Crystal & Symmetry & Theory & Conventional cell volume (40 atoms) [Å³] \\
\hline
Fr2KInCl6 & Fm-3m & PET-MAD-S 1.6 (machine-learned potential) & 1312 \\